{"formula": "Pd3CuS", "sg": "P2_1", "xc": "DFT-r2SCAN", "⟨ε_2^inter⟩ (800–2500 nm)": 43}
{"formula": "La3Ga5", "sg": "Cmcm", "xc": "DFT-r2SCAN", "⟨ε_2^inter⟩ (800–2500 nm)": 31}
{"formula": "MgPd4Pt", "sg": "Cmmm", "xc": "DFT-r2SCAN", "⟨ε_2^inter⟩ (800–2500 nm)": 57}
{"formula": "YNi3Cu9", "sg": "C2/m", "xc": "DFT-r2SCAN", "⟨ε_2^inter⟩ (800–2500 nm)": 46}
{"formula": "Zr4ZnGa3", "sg": "Pmm2", "xc": "DFT-r2SCAN", "⟨ε_2^inter⟩ (800–2500 nm)": 26}
{"formula": "Sc4CoGe8", "sg": "Pmm2", "xc": "DFT-r2SCAN", "⟨ε_2^inter⟩ (800–2500 nm)": 41}
{"formula": "Ca2ZrPt4Ge3", "sg": "P-4m2", "xc": "DFT-r2SCAN", "⟨ε_2^inter⟩ (800–2500 nm)": 28}
{"formula": "Sc6AsP3S2", "sg": "C2/m", "xc": "DFT-r2SCAN", "⟨ε_2^inter⟩ (800–2500 nm)": 2.3}
{"formula": "Ag2SbS3", "sg": "Immm", "xc": "DFT-r2SCAN", "⟨ε_2^inter⟩ (800–2500 nm)": 17}
{"formula": "Mg2Pt4Cu3", "sg": "C2/m", "xc": "DFT-r2SCAN", "⟨ε_2^inter⟩ (800–2500 nm)": 41}
{"formula": "Y4CuAg2Al", "sg": "R-3m", "xc": "DFT-r2SCAN", "⟨ε_2^inter⟩ (800–2500 nm)": 25}
{"formula": "Ta2Co2Zn", "sg": "P4/mbm", "xc": "DFT-r2SCAN", "⟨ε_2^inter⟩ (800–2500 nm)": 37}
{"formula": "Co2NiAl", "sg": "I-4m2", "xc": "DFT-r2SCAN", "⟨ε_2^inter⟩ (800–2500 nm)": 15}
{"formula": "Zr5Fe4Ir", "sg": "P4/mmm", "xc": "DFT-r2SCAN", "⟨ε_2^inter⟩ (800–2500 nm)": 33}
{"formula": "vanadium aluminum carbide (V2AlC)", "sg": "R-3m", "xc": "DFT-r2SCAN", "⟨ε_2^inter⟩ (800–2500 nm)": 41}
{"formula": "V2Rh5Pt5", "sg": "C2/m", "xc": "DFT-r2SCAN", "⟨ε_2^inter⟩ (800–2500 nm)": 99}